Crystal & Space group & Method & Result \\
\hline
RbC$_{2}$O$_{2}$ & C2/m, monoclinic & r2SCAN meta-GGA & elastic constant (C46) -4.4 GPa \\
ZrV$_{4}$Ru$_{5}$ & P4/mmm, tetragonal & r2SCAN meta-GGA & elastic constant (C11) 385 GPa; elastic constant (C12) 156 GPa; elastic constant (C13) 164 GPa; elastic constant (C33) 346 GPa; elastic constant (C44) 77.8 GPa; elastic constant (C66) 87.1 GPa \\
TbNiGe$_{3}$ & Cmmm, orthorhombic & r2SCAN meta-GGA & elastic constant (C11) 198 GPa; elastic constant (C12) 67.3 GPa; elastic constant (C13) 49.2 GPa; elastic constant (C22) 263 GPa; elastic constant (C23) 52.5 GPa; elastic constant (C33) 186 GPa \\
HfNiIrPt & Pmmm, orthorhombic & r2SCAN meta-GGA & elastic constant (C11) 382 GPa; elastic constant (C12) 194 GPa; elastic constant (C13) 178 GPa; elastic constant (C22) 367 GPa; elastic constant (C23) 169 GPa; elastic constant (C33) 367 GPa \\
MoRhPt & Imm2 & r2SCAN meta-GGA & elastic constant (C11) 553 GPa; elastic constant (C12) 216 GPa; elastic constant (C13) 113 GPa; elastic constant (C22) 446 GPa; elastic constant (C23) 242 GPa; elastic constant (C33) 493 GPa \\
Mn$_{2}$Co & C2/m, monoclinic & r2SCAN meta-GGA & elastic constant (C46) -2.6 GPa \\
C$_{4}$H$_{12}$CaO$_{10}$ & P$\bar{1}$, triclinic & r2SCAN+rVV10 & elastic constant (C45) -2.6 GPa; elastic constant (C46) 4.7 GPa; elastic constant (C56) -3.3 GPa \\
Ba$_{2}$LaCu$_{3}$O$_{6}$ & P4/mmm, tetragonal & r2SCAN meta-GGA & elastic constant (C11) 208 GPa; elastic constant (C12) 95.1 GPa; elastic constant (C13) 53.7 GPa; elastic constant (C33) 130 GPa; elastic constant (C44) 27.0 GPa; elastic constant (C66) 76.0 GPa \\
CsRb3Ag2As2 & Pm & r2SCAN+rVV10 & elastic constant (C11) 33.9 GPa; elastic constant (C12) 11.8 GPa; elastic constant (C13) 21.8 GPa; elastic constant (C22) 33.7 GPa; elastic constant (C23) 16.4 GPa; elastic constant (C33) 30.0 GPa \\
K$_{2}$Cu$_{2}$ThS$_{4}$ & C2/m, monoclinic & r2SCAN meta-GGA & elastic constant (C11) 103 GPa; elastic constant (C12) 15.7 GPa; elastic constant (C13) 21.6 GPa; elastic constant (C22) 99.1 GPa; elastic constant (C23) 20.3 GPa; elastic constant (C33) 63.9 GPa \\
Hf$_{2}$P & Pnnm, orthorhombic & r2SCAN meta-GGA & elastic constant (C11) 260 GPa; elastic constant (C12) 83.9 GPa; elastic constant (C13) 117 GPa; elastic constant (C22) 265 GPa; elastic constant (C23) 117 GPa; elastic constant (C33) 229 GPa \\
LuMoO$_{4}$Cl & P$\bar{1}$, triclinic & r2SCAN meta-GGA & elastic constant (C45) 7.4 GPa; elastic constant (C46) 1.8 GPa; elastic constant (C56) -9.2 GPa \\
PtAlTaO6 & P42nm & r2SCAN meta-GGA & elastic constant (C11) 317 GPa; elastic constant (C12) 235 GPa; elastic constant (C13) 167 GPa; elastic constant (C33) 465 GPa; elastic constant (C44) 115 GPa; elastic constant (C66) 231 GPa \\
Mg$_{5}$Pd$_{2}$Ga$_{5}$ & C2/m, monoclinic & r2SCAN meta-GGA & elastic constant (C11) 109 GPa; elastic constant (C12) 44.9 GPa; elastic constant (C13) 54.5 GPa; elastic constant (C22) 140 GPa; elastic constant (C23) 45.5 GPa; elastic constant (C33) 122 GPa \\
Co3Al3Si & R-3m & r2SCAN meta-GGA & elastic constant (C11) 333 GPa; elastic constant (C12) 113 GPa; elastic constant (C13) 83.8 GPa; elastic constant (C33) 328 GPa; elastic constant (C44) 92.0 GPa; elastic constant (C14) 24.6 GPa \\
magnesium silver antimonide (MgAgSb) & F$\bar{4}$3m, cubic & r2SCAN meta-GGA & elastic constant (C11) 72.1 GPa; elastic constant (C12) 45.7 GPa; elastic constant (C44) 24.4 GPa \\
LuTiO3 & Cc & r2SCAN+U & elastic constant (C11) 254 GPa; elastic constant (C12) 103 GPa; elastic constant (C13) 129 GPa; elastic constant (C22) 243 GPa; elastic constant (C23) 127 GPa; elastic constant (C33) 307 GPa \\
Ag2Pd(NO2)4 & P21/c & r2SCAN meta-GGA & elastic constant (C44) 6.7 GPa; elastic constant (C55) 5.4 GPa; elastic constant (C66) 13.4 GPa; elastic constant (C15) -3.2 GPa; elastic constant (C25) -3.8 GPa; elastic constant (C35) 6.1 GPa \\
HfRh$_{2}$Al$_{5}$ & I4/mmm, tetragonal & r2SCAN meta-GGA & elastic constant (C11) 234 GPa; elastic constant (C12) 81.6 GPa; elastic constant (C13) 96.7 GPa; elastic constant (C33) 213 GPa; elastic constant (C44) 98.7 GPa; elastic constant (C66) 115 GPa \\
RuAsO$_{4}$ & I4$_{1}$md, tetragonal & PBEsol+U & elastic constant (C11) 475 GPa; elastic constant (C12) 13.0 GPa; elastic constant (C13) 136 GPa; elastic constant (C33) 586 GPa; elastic constant (C44) 111 GPa; elastic constant (C66) 18.2 GPa \\
Zn$_{2}$CoF$_{6}$ & R3, rhombohedral & r2SCAN+U & elastic constant (C15) 0.4 GPa \\
BiCuO(AsO$_{4}$) & P$\bar{1}$, triclinic & r2SCAN meta-GGA & elastic constant (C24) 10.6 GPa; elastic constant (C25) 2.7 GPa; elastic constant (C26) -38.3 GPa; elastic constant (C34) 11.8 GPa; elastic constant (C35) 24.7 GPa; elastic constant (C36) 17.2 GPa \\
C7H6Br2N4Zn & P21/c & r2SCAN+rVV10 & elastic constant (C11) 22.1 GPa; elastic constant (C12) 11.4 GPa; elastic constant (C13) 13.7 GPa; elastic constant (C22) 17.5 GPa; elastic constant (C23) 6.9 GPa; elastic constant (C33) 62.8 GPa \\
BaLaZnNbO$_{6}$ & P1, triclinic & r2SCAN meta-GGA & elastic constant (C24) 25.2 GPa; elastic constant (C25) 3.1 GPa; elastic constant (C26) 10.6 GPa; elastic constant (C34) 5.1 GPa; elastic constant (C35) 6.6 GPa; elastic constant (C36) 2.9 GPa \\